When Y2GeNbN5 in Cmc21 is calculated with HSE06 with spin–orbit coupling, the thermoelectric power of the undoped crystal at 600 K is -330 μV/K and the thermoelectric power of the undoped crystal at 900 K is -275 μV/K.
We ran HSE06+BSE on RuMg2H6 in Fm-3m, No. 225 (-1% uniaxial strain along [111]) and found that its 589 nm refractive index with excitonic contributions included is 2.409.
When Tl2YLaS4 in P2/m, No. 10 (+2.4% biaxial strain in the (001) plane, other dimensions held) is calculated with HSE, the computed smallest valence-to-conduction band gap at the same k-point is 2.763 eV.
We ran MN12-SX on ZrI3 in P-31m and found that its computed largest E_g near the Fermi energy is 0.446 eV.